Calculations on ideal β-cristobalite SiO2 with PET-MAD-S 1.6 (machine-learned potential) yield a cell volume V (24 atoms) of 405.5 Å³.